Simulation summary

compound & space group & theory & cell volume [Å³] & number of atoms in the cell \\
\hline
AsSbSeTe$_{2}$ & Imm2, No. 44 & PET-OMAD-S (machine-learned potential) & 538.8 & 20 \\